DFT results

crystal & symmetry & theory & result \\
\hline
ordered Rb$_{0.75}$K$_{0.25}$Br & Cmmm & r2SCAN+rVV10 & Bader volume averaged over Rb sites 29.4 Å^3; Bader volume averaged over K sites 22.9 Å^3; Bader volume averaged over Br sites 48.9 Å^3 \\
Au2 Rb2 Se4 Th1 & C2/m & r2SCAN+rVV10 & Bader volume averaged over Rb sites 27.5 Å^3; Bader volume averaged over Au sites 23.9 Å^3; Bader volume averaged over Th sites 21.2 Å^3; Bader volume averaged over Se sites 32.5 Å^3 \\
La4FeRu3As4O4 & P-42m & r²SCAN & Bader volume averaged over La sites 19.5 Å^3; Bader volume averaged over Fe sites 13.3 Å^3; Bader volume averaged over Ru sites 18.4 Å^3; Bader volume averaged over As sites 22.6 Å^3; Bader volume averaged over O sites 13.4 Å^3 \\
Cr1 Eu1 O4 & I4$_{1}$/amd & r²SCAN & Bader volume averaged over Eu sites 15.7 Å^3; Bader volume averaged over Cr sites 7.3 Å^3; Bader volume averaged over O sites 15.6 Å^3 \\
F7 La1 Si1 & P2$_{1}$/m & r²SCAN & Bader volume averaged over La sites 17.4 Å^3; Bader volume averaged over Si sites 2.3 Å^3; Bader volume averaged over F sites 13.8 Å^3 \\
Nb3MoO8 & Cm & r2SCAN+U & Bader volume averaged over Nb sites 10.4 Å^3; Bader volume averaged over Mo sites 12.6 Å^3; Bader volume averaged over O sites 14.5 Å^3 \\
Be1 F6 K4 & Cc & r²SCAN & Bader volume averaged over K sites 19.2 Å^3; Bader volume averaged over Be sites 1.3 Å^3; Bader volume averaged over F sites 16.9 Å^3 \\
K2MgSiSe4 & I-42m & r2SCAN+rVV10 & Bader volume averaged over K sites 19.9 Å^3; Bader volume averaged over Mg sites 6.9 Å^3; Bader volume averaged over Si sites 8.6 Å^3; Bader volume averaged over Se sites 38.1 Å^3 \\
C1 Cr1 V1 & Fdd2 & r²SCAN & Bader volume averaged over V sites 10.1 Å^3; Bader volume averaged over Cr sites 10.6 Å^3; Bader volume averaged over C sites 10.5 Å^3 \\
Mg3 Pd13 & Amm2 & r²SCAN & Bader volume averaged over Mg sites 5.4 Å^3; Bader volume averaged over Pd sites 17.4 Å^3 \\
Eu2 Pt1 Si3 & P6/mmm & r²SCAN & Bader volume averaged over Eu sites 19.3 Å^3; Bader volume averaged over Pt sites 27.7 Å^3; Bader volume averaged over Si sites 20.6 Å^3 \\
Ge1 Te1 Y2 & R$\bar{3}$m & r2SCAN+rVV10 & Bader volume averaged over Y sites 16.6 Å^3; Bader volume averaged over Ge sites 35.8 Å^3; Bader volume averaged over Te sites 40.8 Å^3 \\